Calculated properties

compound, space group, case, method, remark, result
rhombohedral F6InP, R-3m, -, DFT-r2SCAN, -, electronic dielectric constant 2.32; real part of the refractive index 1.52; refractive index anisotropy (Δn) 0.007; normal-incidence reflectivity from ε∞ 0.043; high-frequency polarizability α∞ 8.76 Å³ per formula unit; highest longitudinal-optic (LO) polar mode frequency 898 cm^-1
monoclinic Cd8LuS9, Cm, close pair, r2SCAN+D4, doubtful, pair interaction energy E_int (negative values indicate attraction) 0.403 eV
monoclinic Hf2NbS4Se4Ta, C2/m, -, r2SCAN+D3(BJ), without LO-TO splitting, highest-frequency Γ mode without LO–TO splitting 338 cm^-1
orthorhombic CTi2, Cmcm, -, OFR2, doubtful: it includes the strain energy of another functional's geometry, enthalpy of formation -0.71 eV atom⁻¹
monoclinic FrI4Li3, Pm, -, r2SCAN+rVV10, -, 5p-projected electron count per I site in the occupied bands 5.7; centroid of the occupied I 5p PDOS (E_VBM = 0) -1.08 eV
monoclinic LiNa3NiO6Ru, C2, -, DFT-r2SCAN, -, TN 101 K; T_MFA 200 K; width of the magnon spectrum 98 meV; fastest spin-wave speed 13 km/s; minimum magnon velocity v_min 4.6 km/s
orthorhombic O4SeTl2, P2_12_12_1, -, DFT-HSE06, -, "computed smallest direct band-gap energy Eg,dir 4.64 eV; computed band-gap energy (incl. SOC) 4.42 eV; computed smallest same-k valence-to-conduction gap with SOC 4.47 eV"
fcc Sm (110) surface, -, Sm termination above Sm, DFT-r2SCAN, -, E_surf 1.02 J/m²